Calculations on RaYbSbH (space group P4/nmm, no. 129) with r2SCAN+rVV10 yield a total spin moment per formula unit of 0.00 μB.
Calculations on RaZrS₃ (space group Pm-3m, no. 221) with r2SCAN+rVV10 yield a net magnetic moment of 0.00 μB per formula unit.